1. RbLiTb₂S₄ in No. 63: r²SCAN avg. Bader vol. (Rb) 26.3 Å3, avg. Bader vol. (Li) 3.2 Å3, avg. Bader vol. (Tb) 16.5 Å3, avg. Bader vol. (S) 32.6 Å3
2. BaNi₄Bi₁₂ in No. 204: r2SCAN+rVV10 avg. Bader vol. (Ba) 26.5 Å3, avg. Bader vol. (Ni) 15.2 Å3, avg. Bader vol. (Bi) 30.2 Å3
3. RuGe in Pnma: r²SCAN avg. Bader vol. (Ru) 16.0 Å3, avg. Bader vol. (Ge) 13.4 Å3
4. FePt6Ag in P4/mmm: r²SCAN avg. Bader vol. (Fe) 9.3 Å3, avg. Bader vol. (Pt) 16.4 Å3, avg. Bader vol. (Ag) 13.5 Å3
5. Na₂LiP₃O₉·4H₂O in No. 2: r²SCAN avg. Bader vol. (Na) 8.7 Å3, avg. Bader vol. (Li) 3.0 Å3, avg. Bader vol. (H) 1.9 Å3, avg. Bader vol. (P) 2.9 Å3, avg. Bader vol. (O) 18.0 Å3
6. Mo₂C (dimolybdenum carbide) in No. 58: r²SCAN avg. Bader vol. (Mo) 13.9 Å3, avg. Bader vol. (C) 9.3 Å3
7. CsLiCdP₂O₇ in No. 26: r²SCAN avg. Bader vol. (Cs) 35.9 Å3, avg. Bader vol. (Li) 3.0 Å3, avg. Bader vol. (Cd) 15.6 Å3, avg. Bader vol. (P) 2.9 Å3, avg. Bader vol. (O) 17.0 Å3
8. C₁₂H₉BrN₂ in No. 2: r2SCAN+rVV10 avg. Bader vol. (C) 10.2 Å3, avg. Bader vol. (H) 5.9 Å3, avg. Bader vol. (N) 14.3 Å3, avg. Bader vol. (Br) 43.4 Å3
9. NbAs (niobium arsenide) in No. 63: r²SCAN avg. Bader vol. (Nb) 14.8 Å3, avg. Bader vol. (As) 19.6 Å3
10. La₄CuAu in No. 62: r²SCAN avg. Bader vol. (La) 28.4 Å3, avg. Bader vol. (Cu) 27.3 Å3, avg. Bader vol. (Au) 34.4 Å3
11. Nb₅SiB₂ in No. 140: r²SCAN avg. Bader vol. (Nb) 14.5 Å3, avg. Bader vol. (Si) 18.4 Å3, avg. Bader vol. (B) 11.2 Å3
12. Ba3SrCa2 in P4/mmm: r²SCAN avg. Bader vol. (Ba) 47.5 Å3, avg. Bader vol. (Sr) 63.6 Å3, avg. Bader vol. (Ca) 67.0 Å3
13. WCo₃ in No. 139: r²SCAN avg. Bader vol. (W) 13.5 Å3, avg. Bader vol. (Co) 10.8 Å3
14. RhPd₆Pt₁₂ in No. 148: r²SCAN avg. Bader vol. (Rh) 14.0 Å3, avg. Bader vol. (Pd) 14.1 Å3, avg. Bader vol. (Pt) 15.7 Å3
15. B33 HfNi in No. 63: r²SCAN avg. Bader vol. (Hf) 14.3 Å3, avg. Bader vol. (Ni) 17.7 Å3
16. Ta₃VMn₂ in No. 123: r²SCAN avg. Bader vol. (Ta) 16.0 Å3, avg. Bader vol. (V) 12.2 Å3, avg. Bader vol. (Mn) 13.9 Å3
17. Sr₂AuZn₃Sn₄ in No. 115: r²SCAN avg. Bader vol. (Sr) 20.6 Å3, avg. Bader vol. (Au) 27.7 Å3, avg. Bader vol. (Zn) 19.7 Å3, avg. Bader vol. (Sn) 29.4 Å3
18. Fe₂RuIr₆ in No. 2: r²SCAN avg. Bader vol. (Fe) 9.4 Å3, avg. Bader vol. (Ru) 13.0 Å3, avg. Bader vol. (Ir) 15.3 Å3
19. Na₃FeS₃ in No. 14: r²SCAN avg. Bader vol. (Na) 9.8 Å3, avg. Bader vol. (Fe) 11.6 Å3, avg. Bader vol. (S) 37.3 Å3
20. LaPd4Ga2Al in R-3m: r²SCAN avg. Bader vol. (La) 22.5 Å3, avg. Bader vol. (Pd) 20.9 Å3, avg. Bader vol. (Ga) 14.7 Å3, avg. Bader vol. (Al) 6.1 Å3
21. La₂MnScS₅ in No. 36: r²SCAN avg. Bader vol. (La) 21.0 Å3, avg. Bader vol. (Mn) 12.4 Å3, avg. Bader vol. (Sc) 10.6 Å3, avg. Bader vol. (S) 26.1 Å3
22. CaHf₂N₃ in No. 194: r²SCAN avg. Bader vol. (Ca) 11.8 Å3, avg. Bader vol. (Hf) 10.9 Å3, avg. Bader vol. (N) 13.7 Å3
23. OsAl₂ in No. 139: r²SCAN avg. Bader vol. (Os) 30.3 Å3, avg. Bader vol. (Al) 5.5 Å3
24. SrMg2In3 in Cmcm: r²SCAN avg. Bader vol. (Sr) 22.7 Å3, avg. Bader vol. (Mg) 9.2 Å3, avg. Bader vol. (In) 41.7 Å3